- ScCoAgZn [Imm2]: PBEsol+DMFT coefficient of the T-linear term in the electronic heat capacity 12.684 mJ/(mol K²)
- zirconium tungsten cobalt silicide (ZrWCoSi2) [I-4m2, tetragonal], +3% biaxial strain parallel to (001), zero out-of-plane strain: PBEsol+DMFT coefficient of the T-linear term in the electronic heat capacity 22.080 mJ/(mol K²)
- FeCo4Al5 [P4/mmm]: PBEsol+DMFT coefficient of the T-linear term in the electronic heat capacity 14.79 mJ/(mol K²)
- PdNiSn2 intermetallic [P4mm, tetragonal]: PBEsol+DMFT coefficient of the T-linear term in the electronic heat capacity 3.716 mJ/(mol K²)
- Ti4SiC2S [Amm2, orthorhombic]: PBEsol+DMFT coefficient of the T-linear term in the electronic heat capacity 7.760 mJ/(mol K²)
- MnCo2Al3 [I4/mmm]: PBEsol+DMFT coefficient of the T-linear term in the electronic heat capacity 65.46 mJ/(mol K²)
- RuN2 [Pnnm]: PBEsol+DMFT coefficient of the T-linear term in the electronic heat capacity 3.879 mJ/(mol K²)
- Ni2Cu intermetallic [C2/c, monoclinic], (100) slab, film 9.5 angstroms in thickness: PBEsol+DMFT coefficient of the T-linear term in the electronic heat capacity 120.06 mJ/(mol K²)
- MnFeNi2 intermetallic [R3m, rhombohedral]: PBEsol+DMFT coefficient of the T-linear term in the electronic heat capacity 23.072 mJ/(mol K²)
- Fe5Ir4 intermetallic [I4/mmm, tetragonal], sheared by +1.2% between the [110] and [001] axes: PBEsol+DMFT (remark: not the ground state) coefficient of the T-linear term in the electronic heat capacity 62.262 mJ/(mol K²)
- VMnIrNi intermetallic [Pmmm, orthorhombic]: PBEsol+DMFT coefficient of the T-linear term in the electronic heat capacity 24.220 mJ/(mol K²)
- MnAlSi [P4/nmm], (001) surface, 11.4 Å film: PBEsol+DMFT coefficient of the T-linear term in the electronic heat capacity 30.30 mJ/(mol K²)
- CaRuO4F [C2/m, monoclinic]: PBEsol+DMFT coefficient of the T-linear term in the electronic heat capacity 27.048 mJ/(mol K²)
- VNi2Ge [I4/mmm]: PBEsol+DMFT coefficient of the T-linear term in the electronic heat capacity 19.804 mJ/(mol K²)
- Ti2WIn intermetallic [P4/mmm, tetragonal], uniaxial strain ∥ [110]: +1%: PBEsol+DMFT coefficient of the T-linear term in the electronic heat capacity 6.888 mJ/(mol K²)
- manganese metal (Mn) [Fm-3m, cubic]: PBEsol+DMFT coefficient of the T-linear term in the electronic heat capacity 6.240 mJ/(mol K²); vs expt.: Mn (cubic): Sommerfeld coefficient 14 mJ/(mol K²)